DFT results

compound  functional  remark  result  experimental value
cubic ScPt3(110) deposited on monoclinic barium dititanate (10-1)  r²SCAN+rVV10  this method failed a lab check: work of separation  ideal work of separation 1.66 J/m2  -
tetragonal barium orthostannate (001) deposited on orthorhombic barium zinc fluoride (010)  r²SCAN+rVV10  -  ideal work of separation 0.772 J/m2; minimum distance across the interface d_min 2.52 Å; interfacial dipole shift -1.10 eV  -
cubic rubidium hexachloroplumbate (111) deposited on trigonal Li2CeN2(0001)  r²SCAN+rVV10  -  ideal work of separation 1.23 J/m2; minimum distance across the interface d_min 2.36 Å; interfacial dipole shift 3.07 eV  -
orthorhombic Sr3P4(110) deposited on cubic barium oxide (100)  r²SCAN+rVV10  -  ideal work of separation 0.528 J/m2; minimum distance across the interface d_min 2.43 Å; interfacial dipole shift 1.43 eV  -
β-KBiS2(10-11) deposited on rhombohedral Bi2Te2S(0001)  r²SCAN+rVV10  -  ideal work of separation 0.20 J/m2; minimum distance across the interface d_min 3.48 Å  -
R-3m NaInS2(10-14) on P63/mmc WS2(0001)  r²SCAN+rVV10  -  ideal work of separation 0.313 J/m2; minimum distance across the interface d_min 3.35 Å; interfacial dipole shift 0.108 eV  -
P63/mmc Ta2GaC(0001) on I-42d MgGeAs2(110)  r²SCAN+rVV10  this method failed a lab check: work of separation  ideal work of separation 3.05 J/m2  -
CsCl-type TbZn(110) deposited on orthorhombic tin monosulfide (100)  r²SCAN+rVV10  this method failed a lab check: work of separation  ideal work of separation 1.70 J/m2  -
cubic zirconium nitride (100) deposited on cubic lead selenide (100)  r²SCAN+rVV10  this method failed a lab check: work of separation  ideal work of separation 0.96 J/m2  -
I-42m Cu2CdSnTe4(101) on Fm-3m RbBr(110)  r²SCAN+rVV10  -  ideal work of separation 0.33 J/m2; minimum distance across the interface d_min 2.74 Å; interfacial dipole shift 1.49 eV  -
fcc silver(111) deposited on γ-Sr2GeSe4(010)  r²SCAN+rVV10  this method failed a lab check: work of separation  ideal work of separation 0.633 J/m2  -
Cr(110) on Nb-ended Nb2AlC(0001) (211 MAX structure)  r²SCAN+rVV10  -  ideal work of separation 4.58 J/m2; effective work of adhesion min(W_sep, 2γ_metal) 4.58 J/m2; equilibrium interface separation deq 2.42 Å  -
Cmcm TaB(010) on P21/m HfTe3(001)  r²SCAN+rVV10  -  ideal work of separation 2.78 J/m2; minimum distance across the interface d_min 2.76 Å; ΔΦ (TaB relative to HfTe3) -0.45 eV  -
defect chalcopyrite zinc indium selenide (100) deposited on orthorhombic lead zirconate (001)  r²SCAN+rVV10  -  ideal work of separation 0.298 J/m2; minimum distance across the interface d_min 2.73 Å; interfacial dipole shift -0.0377 eV  -
tetragonal thorium oxytelluride (001) deposited on rhombohedral RbErS2(0001)  r²SCAN+rVV10  -  ideal work of separation 0.319 J/m2; minimum distance across the interface d_min 3.73 Å; interfacial dipole shift 2.91 eV  -
monoclinic zirconia(111) deposited on tetragonal Rb2HgO2(001)  r²SCAN+rVV10  -  ideal work of separation 0.267 J/m2; minimum distance across the interface d_min 2.84 Å; interfacial dipole shift 0.554 eV  -
tetragonal titanium aluminide (001) deposited on thortveitite-type indium disilicate (110)  r²SCAN+rVV10  this method failed a lab check: work of separation  ideal work of separation 3.27 J/m2  -
bcc molybdenum(110) deposited on tetragonal bismuth oxychloride (001)  r²SCAN+rVV10  this method failed a lab check: work of separation  ideal work of separation 0.71 J/m2  -
Cu(111) on SiC(10−10) (4H structure)  r²SCAN+rVV10  this method failed its lab check  ideal work of separation 2.81 J/m2; effective work of adhesion min(W_sep, 2γ_metal) 2.81 J/m2; θc 59 °  Cu on SiC: work of adhesion = 0.898 J/m² (ceramic, 1408 K, liquid metal with 4.3 at% Si, reaction-bonded SiC, sessile drop contact angle)
CsCl-type thorium monotelluride (100) deposited on enargite Cu3AsS4(010)  r²SCAN+rVV10  this method failed a lab check: work of separation  ideal work of separation 4.29 J/m2  -
cubic lanthanum oxide (110) deposited on rhombohedral barium titanate (11-20)  r²SCAN+rVV10  -  ideal work of separation 1.07 J/m2; minimum distance across the interface d_min 2.34 Å; interfacial dipole shift -1.63 eV  -
R-3m Bi(0001) on Pm-3m PrMg(110)  r²SCAN+rVV10  -  ideal work of separation 1.15 J/m2; minimum distance across the interface d_min 2.87 Å; ΔΦ (Bi relative to PrMg) 0.51 eV  -
rhombohedral HgIn(11-20) deposited on trigonal calcium iodide (0001)  r²SCAN+rVV10  this method failed a lab check: work of separation  ideal work of separation 0.22 J/m2  -
PbFCl-type lanthanum fluorosulfide (001) deposited on cubic sodium chloride (100), coincidence cell 2  r²SCAN+rVV10  -  ideal work of separation 0.215 J/m2; minimum distance across the interface d_min 3.09 Å; interfacial dipole shift 0.433 eV  -
cubic zinc selenide (100) deposited on tetragonal bismuth oxychloride (001)  r²SCAN+rVV10  -  ideal work of separation 0.446 J/m2; minimum distance across the interface d_min 2.82 Å; interfacial dipole shift 0.276 eV  -
hexagonal aluminum nitride (10-10) deposited on rhombohedral copper indium oxide (01-12)  r²SCAN+rVV10  -  ideal work of separation 1.69 J/m2; minimum distance across the interface d_min 1.81 Å; interfacial dipole shift 0.38 eV  -
lithium(110)/molybdenum diboride (10−14) (rhombohedral molybdenum diboride structure)  r²SCAN+rVV10  -  ideal work of separation 2.60 J/m2; effective work of adhesion min(W_sep, 2γ_metal) 1.10 J/m2; θc 0 °; equilibrium interface separation deq 1.62 Å  -
titanium dioxide (101) [P4_2/mnm] deposited on α-Mg3Sb2(10-11)  r²SCAN+rVV10  -  ideal work of separation 1.03 J/m2; minimum distance across the interface d_min 2.00 Å; interfacial dipole shift 0.584 eV  -
tetragonal TiAlN2(001) [rock salt (100)] deposited on cubic calcium(100)  r²SCAN+rVV10  -  ideal work of separation 0.84 J/m2; minimum distance across the interface d_min 2.79 Å; ΔΦ (TiAlN2 relative to Ca) -1.20 eV  -
Fm-3m TiN(100) on P63/mmc Lu(0001), fit 2  r²SCAN+rVV10  -  ideal work of separation 2.76 J/m2; minimum distance across the interface d_min 2.28 Å; ΔΦ (TiN relative to Lu) -0.704 eV  -
hexagonal zinc sulfide (10-10) [4H polytype] deposited on β-Zr2N2S(10-10)  r²SCAN+rVV10  -  ideal work of separation 1.17 J/m2; minimum distance across the interface d_min 2.03 Å; interfacial dipole shift 0.61 eV  -
cubic barium oxide (100) deposited on β-ZrMo2O8(001)  r²SCAN+rVV10  -  ideal work of separation 0.95 J/m2; minimum distance across the interface d_min 1.79 Å; interfacial dipole shift -2.00 eV  -